## yttrium zirconium nitride (YZr₄N₅) (space group I4/m, #87)
r²SCAN results
volume of the conventional unit cell (Z = 2): 249.4 Å³

## scandium niobium bismuth arsenide (Sc₄Nb₄Bi₃As) (space group Amm2, #38)
r²SCAN results
volume of the conventional unit cell: 512.6 Å³
number of formula units Z: 2
volume per atom: 21.36 Å³